HSE06+D3 gives GaBiSe (C2/m) a theoretical band gap of 0.8 eV.

r²SCAN+rVV10 predicts that cubic ZrO₂(111) covered by β′-TaRu(101) has a shortest distance across of 1.98 Å and an interface dipole of 0.49 eV.

r²SCAN+rVV10 gives P63/mmc Co(10-11) on R-3 MgTiO3(0001), fit 2 a shortest distance across of 2.15 Å and an interface dipole of 2.15 eV.

r²SCAN predicts that NaPF6·H2O (Pnna) (remark: has imaginary modes) has a highest phonon frequency of 3798 cm-1 and a highest longitudinal phonon frequency at gamma of 3798 cm-1.

HSE06+SOC gives conduction-band electrons in chalcopyrite CdGeAs₂ (I4̄2d) a highest power factor over relaxation time (with a coefficient of at least 100 microvolt per K, 900 K) of 4.0 ×10¹⁰ W/(m K² s).

r²SCAN gives tetragonal ZrTi₂Co₃ (P4/mmm) an interband ε2 (0.5 eV) of 62, an interband ε2 (0.75 eV) of 32, an interband ε2 (1 eV) of 18, an interband ε2 (1.25 eV) of 13, an interband ε2 (1.5 eV) of 15 and an interband ε2 (2 eV) of 20.

r²SCAN predicts that monoclinic Gd₂Mo₃O₁₂ (C2/c) has an elastic constant (C44) of 26.6 GPa, an elastic constant (C55) of 30.0 GPa, an elastic constant (C66) of 40.7 GPa, an elastic constant (C15) of -0.4 GPa, an elastic constant (C25) of -2.2 GPa and an elastic constant (C35) of 8.0 GPa.

r²SCAN+rVV10 gives tetragonal AgAlSe₂(110) covered by tetragonal MgSiAs₂(110), lattice match 2 a work of separation of 0.78 J/m², a shortest distance across of 2.36 Å and an interface dipole of -0.15 eV.

r²SCAN+rVV10 gives stannite Cu₂CdGeTe₄(110) covered by cuprite Cu₂O(110) a shortest distance across of 1.90 Å.

r²SCAN+rVV10 predicts that tetragonal V₈N (P4₂/mnm) has a shear modulus of 69 GPa and a Young's modulus of 188 GPa.

r²SCAN predicts that triclinic Sn₂(AsO₄)(PO₄)(OH)₂·2H₂O (P1) has a formation energy of -1.5 eV per atom.

r²SCAN predicts that LaMg6Ge2 (P4/mmm) has an absorption of a small sphere in water (400 to 700 nm) of 12 μm²/μm³ and an absorption of a small sphere in water (700 to 1350 nm) of 3.8 μm²/μm³.

HSE gives the (001) surface of TeO2 (C2) (ending in half a plane of O over O and Te, from the bulk band edges) a surface ionization energy of 6.3 eV.

r²SCAN gives hexagonal Ba₅Al₅Pb (P6̄m2) an electron phonon coupling lambda of 0.31, a three lowest branches share of lambda of 17 %, a superconducting temperature of 0.00 K, a superconducting temperature anisotropic of 0.00 K, a Sommerfeld coefficient with phonon enhancement of 8.1 mJ/(K² mol of formula units) and a states of both spins at Fermi level of 0.24 per eV per atom.

HSE predicts that ZrPd2O6 (P-31m) has a theoretical band gap of 2.9 eV.

HSE06+SOC predicts that conduction-band electrons in monoclinic SrAuScTe₃ (P2₁/m) has a Seebeck coefficient at 300 K (doping 1e+18 per cm³) of -406 μV/K, a Seebeck coefficient at 300 K (doping 1e+19 per cm³) of -215 μV/K and a Seebeck coefficient at 300 K (doping 1e+20 per cm³) of -71 μV/K.